Formula, Space group, Functional, Remark, Total spin moment [μB per formula unit]
TaMnGe, "P-62m, #189", HSE12s, doubtful: the result may owe much to the strain of another method's geometry, 3.35
BaCoO2, "P4/nmm, #129", PBEsol, not the ground state, 2.69
antiperovskite FeCo3N, -, r²SCAN, -, 7.99
monoclinic AlNbO4, -, PBEsol, -, 0.00
SrMg5Al2, "Immm, #71", r²SCAN, -, 0.00
LaZn2Al, Cmcm, PBE, -, 0.00
Hf18Si19, "P-4m2, #115", LDA, -, 0.00
Ba2CaB6O12, R-3, r²SCAN, -, 0.00
Eu3Pt2, "R-3, #148", r²SCAN, -, 21.31
GdRu2GeSi, "I4mm, #107", PBEsol+SOC, another spin order may be lower, 7.03
BaPbMn2O6, "P6_3/mmc, #194", PBE, -, 0.00
ZrPtBe, "Pnma, #62", r²SCAN, -, 0.00
SnTe3O8, "Ia-3, #206", HSE06, -, 0.00
Co2CrAl, Fm-3m, r²SCAN, -, 3.0
molysite (FeCl3), -, TASK, not the ground state, 5.0
LaIr3B2, "P6/mmm, #191", PBEsol, -, 0.00
Na3V5O14, "P31m, #157", r²SCAN, -, 0.00
DyYFe4, "F-43m, #216", r²SCAN, 4f moments left out, 7.52
K2NaFeO3, "C2/m, #12", r²SCAN, -, 0.00
MgAl8NO13F3, "P-1, #2", r2SCAN+rVV10, the magnetic order is undecided, 0.76
Mn8Co13Sb8, "F-43m, #216", r²SCAN, -, 41.80
HgCd2Te3, "Cc, #9", r²SCAN, -, 0.00
LaRhC2, "P4_1, #76", r²SCAN, -, 0.00
Y2MoO7, "P2_1/c, #14", r2SCAN+rVV10, -, 0.00
Lu2MgS4, "Pnma, #62", HSE06, -, 0.00
Cr2AuSe4, Fd-3m, r2SCAN+SOC, -, 5.40
Pu2Ni4GaSi3, "P-4m2, #115", r²SCAN, -, 0.00
PrBO3, "P-1, #2", HSE06, 4f moments left out, 0.00
NaCrBr4, "C2/m, #12", r2SCAN+U+rVV10, -, 3.0
Cu2Nb4O11, "Cc, #9", r2SCAN+U, -, 0.00
Zr2PtAuAl2, "P-6m2, #187", r²SCAN, -, 1.14
Na2MnGeS4, "I-4, #82", r²SCAN, -, 0.00